Simulation summary

formula, space group, method, result
trigonal Al3Se2S, P3m1, r2SCAN+D3(BJ), density 3.159 g/cm³; mean distance to the nearest neighbour 2.396 Å; lattice constant a 3.678 Å; lattice constant c 24.32 Å; mean distance from the Al site to its 4 nearest neighbours 2.440 Å
orthorhombic Mg3BaO4, Cmmm, r²SCAN, density 4.616 g/cm³; mean distance to the nearest neighbour 2.219 Å; lattice constant a 6.611 Å; lattice constant b 9.271 Å; lattice constant c 3.219 Å; mean distance from the Mg site to its 6 nearest neighbours 2.255 Å